compound, symmetry, case, functional, result
LiCuPtO4, Imma, -, r2SCAN+U, field gradient Vzz (Li) 0.04 ×10²¹ V/m²; field gradient Vzz (Cu) -14.1 ×10²¹ V/m²; field gradient's asymmetry (Cu) 0.16; quadrupole coupling size (Cu) 75.3 MHz; highest NQR line (Cu) 37.8 MHz
EuRuGa, P4/nmm, -, r²SCAN, site moments (Eu) 6.75 μB; site moments (Ru) -0.18 μB
CaRuIrGa2, P4/nmm, -, r²SCAN, width of hyperbolic range 0.00 eV; mean interband ε2 from 800 to 2500 nm 43
SrRuF6, P-1, -, r²SCAN, "rms displacement at 298 K (Sr, a) 0.106 Å; rms displacement at 298 K (Sr, b) 0.105 Å; rms displacement at 298 K (Sr, c) 0.115 Å; rms displacement at 298 K (Ru, a) 0.083 Å; rms displacement at 298 K (Ru, b) 0.083 Å; rms displacement at 298 K (Ru, c) 0.085 Å"
La2Cu4AgGa3, P-4m2, -, r²SCAN, permittivity at 633 nm (ε1) -8.0; permittivity at 633 nm (ε2) 15
NaLiSnTeO6, R3, -, HSE06+BSE, binding energy of the lowest direct exciton 0.950 eV; energy of the lowest bright exciton 3.835 eV; reflectance at 589 nm 9.808 %; refractive index at 589 nm 1.912
Cu2InBi2Se2O4, I4/mmm, "tungsten replacing bismuth, 1 in 8", LDA, density of states within about 0.4 eV of the Fermi level 0.175 states/eV per atom
KNa2At3, I4/mmm, -, r2SCAN+rVV10, energy of formation -1.31 eV per atom
Tl3BO3, P6_3/m, -, DD-r2SCANH with spin-orbit coupling, computed band gap 2.48 eV
SrHCl(001) on top of SnO(001), -, -, r2SCAN+rVV10 with HSE06 band edges, valence offset (film less substrate) -2.31 eV; conduction offset (film less substrate) 2.49 eV
Ga7AlSb8, F-43m, "magnesium replacing gallium, site 24g at 0.0 0.25 0.25", r2SCAN+rVV10 with HSE06 band edges, transition level above valence band (0/-1) 0.02 eV; transition level below conduction band (0/-1) 0.91 eV
Na2NiPdF8, Cmmm, -, r2SCAN+U, "electrons per atom (filled shells, Ni 3d) 8.1; band centre from the valence band top (filled shells, Ni 3d) -2.08 eV; electrons per atom (filled shells, Pd 4d) 7.5; band centre from the valence band top (filled shells, Pd 4d) -4.35 eV; electrons per atom (filled shells, F 2p) 5.6; band centre from the valence band top (filled shells, F 2p) -3.17 eV"
C13H3BBr6F2N2S, P-1, -, r2SCAN+rVV10, field gradient Vzz (B) -0.084 ×10²¹ V/m²; field gradient's asymmetry (B) 0.49; quadrupole coupling size (B) 0.083 MHz; highest NQR line (B) 0.043 MHz; field gradient Vzz (S) 18.0 ×10²¹ V/m²; field gradient's asymmetry (S) 0.65
Ag2GeTeS2, Imm2, interstitial H, r2SCAN+rVV10 with HSE06 band edges, transition level above valence band (+1/-1) 0.82 eV; transition level below conduction band (+1/-1) 0.17 eV
BiFeIO6, P-31c, -, r²SCAN, energy above hull 104 meV/atom; cohesive energy 3.70 eV/atom; density 6.76 g/cm³; formation energy with spin-orbit coupling -0.828 eV/atom
Hf3Ru4Ge, Pmmm, -, r²SCAN, resistivity times mean free path along worst axis 114 ×10⁻¹⁶ Ω m²
Ca3LaZn8, R3m, -, r²SCAN, elastic constant (C11) 103 GPa; elastic constant (C12) 33.9 GPa; elastic constant (C13) 30.1 GPa; elastic constant (C33) 104 GPa; elastic constant (C44) 32.6 GPa; elastic constant (C14) -4.3 GPa
Nb2V3P2, C2/m, -, r²SCAN, energy of formation -0.80 eV per atom
SnSi5C6, P-4m2, -, r²SCAN, shear modulus (Hill average) 173.6 GPa; Young's modulus (Hill average) 408.0 GPa; elastic constant C11 480.9 GPa; elastic constant C12 20.99 GPa; elastic constant C13 127.7 GPa
Mg2TeSe, I-42d, electron carriers, r2SCAN + spin-orbit coupling, Seebeck coefficient at 600 K (doping 1e+18 per cm³) -396 μV/K; Seebeck coefficient at 600 K (doping 1e+19 per cm³) -214 μV/K; Seebeck coefficient at 600 K (doping 1e+20 per cm³) -122 μV/K
Ca3CuGa3, C2/m, -, r²SCAN, states at the Fermi level per eV per atom of its element (Ca 3d) 0.49; states at the Fermi level per eV per atom of its element (Cu 3d) 0.12; states at the Fermi level per eV per atom of its element (Ga 4s) 0.034; states at the Fermi level per eV per atom of its element (Ga 4p) 0.82
YRuP, P-62m, "neutral interstitial hydrogen atom, 27-atom cell", r²SCAN, density of states within about 0.4 eV of the Fermi level 0.320 states/eV per atom
BaCaGa2Al2, P-3m1, -, r²SCAN, shear modulus 31.3 GPa; Young's modulus 75.6 GPa; Poisson ratio 0.21; density 3.86 g/cm³; hydrostatic bulk modulus 40.2 GPa; universal anisotropy index 0.68
CoTa2O6, Pbcn, -, r2SCAN+U, density 8.35 g/cm³; energy above competing phases 7 meV/atom